1. hexagonal Mg-Au-Al compound Mg$_2$AuAl (#194): r²SCAN heat of formation -0.41 eV per atom
2. orthorhombic Sr$_2$Al$_2$O$_5$ (strontium aluminum oxide) (#46): DD-r2SCANH with spin-orbit coupling computed energy band gap 6.08 eV